Computed values

Crystal & Method & Result \\
\hline
P3221 SiO2 (10-10)/R-3c AlF3 (0001) junction, coincidence cell 3 & r²SCAN+rVV10 & smallest cross-interface atomic separation 1.64 Å \\
I41md NbP (103)/P63mc CdSe (10-10) junction & r²SCAN+rVV10 & smallest cross-interface atomic separation 2.46 Å; dipole-induced potential shift at the interface 0.04 eV \\
Pm-3m YPd3 (110)/I41/amd CaCrO4 (101) junction & r²SCAN+rVV10 & smallest cross-interface atomic separation 2.26 Å; dipole-induced potential shift at the interface -0.21 eV \\
I41md NbAs (001)/P63/mmc Co (10-10) junction & r²SCAN+rVV10 & smallest cross-interface atomic separation 2.45 Å \\
Pm-3m TiRu (111)/P-3c1 Mg4Nb2O9 (0001) junction & r²SCAN+rVV10 & smallest cross-interface atomic separation 2.00 Å; dipole-induced potential shift at the interface 1.28 eV \\
P63/mcm Sc5Ge3 (0001)/R-3m Bi2Te3 (0001) junction & r²SCAN+rVV10 & smallest cross-interface atomic separation 2.84 Å; dipole-induced potential shift at the interface -1.77 eV \\
Cmcm ScGe2 (010)/P63/m Si3N4 (10-10) junction & r²SCAN+rVV10 & smallest cross-interface atomic separation 2.10 Å; dipole-induced potential shift at the interface -2.14 eV \\
R-3c IrF3(10-14) on R-3m BaGeF6(01-12) & r²SCAN+rVV10 & smallest cross-interface atomic separation 2.07 Å \\
P42/mnm MoO2 (101)/R-3m Ba3P2O8 (0001) junction & r²SCAN+rVV10 & smallest cross-interface atomic separation 2.11 Å; dipole-induced potential shift at the interface 3.41 eV \\
P-6m2 MoP (0001)/P-1 Ca2V2O7 (001) junction, coincidence cell 3 & r²SCAN+rVV10 & smallest cross-interface atomic separation 2.01 Å; dipole-induced potential shift at the interface -1.28 eV \\
P-43m Cu3TaS4 (100)/P4mm BaTiO3 (100) junction & r²SCAN+rVV10 & smallest cross-interface atomic separation 1.99 Å; dipole-induced potential shift at the interface -1.04 eV \\
Fm-3m Pd (100)/P63cm GdInO3 (10-10) junction & r²SCAN+rVV10 & smallest cross-interface atomic separation 2.06 Å; dipole-induced potential shift at the interface 1.25 eV \\
Cmcm CaAg (010)/C2/m MgV2O6 (001) junction & r²SCAN+rVV10 & smallest cross-interface atomic separation 2.25 Å; dipole-induced potential shift at the interface -1.77 eV \\
Fm-3m Fe3Al (100)/Pbam PbZrO3 (001) junction & r²SCAN+rVV10 & smallest cross-interface atomic separation 1.91 Å; dipole-induced potential shift at the interface 0.88 eV \\
Pm-3m FeNi3 (100)/Pm-3m TlCl (100) junction & r²SCAN+rVV10 & smallest cross-interface atomic separation 2.78 Å; dipole-induced potential shift at the interface 1.28 eV \\
Fm-3m Au (100)/C2/c Y2GeO5 (10-1) junction & r²SCAN+rVV10 & smallest cross-interface atomic separation 2.25 Å; dipole-induced potential shift at the interface 0.206 eV \\
P63/mmc La(0001) on R-3m Al4C3(0001) & r²SCAN+rVV10 & smallest cross-interface atomic separation 2.83 Å; dipole-induced potential shift at the interface 0.52 eV \\
P63/mmc Ti2AlC (0001)/I4/mmm Mn2Au (110) junction & r²SCAN+rVV10 & smallest cross-interface atomic separation 2.60 Å \\
Fd-3m Mg2GeO4(110) on Fm-3m NaCl(100) & r²SCAN+rVV10 & smallest cross-interface atomic separation 2.16 Å \\
P42/mnm Ti2N(210) on P4/nmm PrOI(001) & r²SCAN+rVV10 & smallest cross-interface atomic separation 2.82 Å; dipole-induced potential shift at the interface 0.709 eV \\
P213 CoSi(110) on I41/a NbO2(100) & r²SCAN+rVV10 & smallest cross-interface atomic separation 1.67 Å; dipole-induced potential shift at the interface 1.32 eV \\
P63/mmc AuSn (10-11)/F-43m BeTe (110) junction & r²SCAN+rVV10 & smallest cross-interface atomic separation 2.28 Å; dipole-induced potential shift at the interface -0.06 eV \\
P213 PtAl (110)/F-43m GaSb (110) junction & r²SCAN+rVV10 & smallest cross-interface atomic separation 2.46 Å; dipole-induced potential shift at the interface 0.56 eV \\
P6/mmm YSi2 (10-11)/Pnma SrCO3 (101) junction & r²SCAN+rVV10 & smallest cross-interface atomic separation 2.30 Å; dipole-induced potential shift at the interface 1.35 eV \\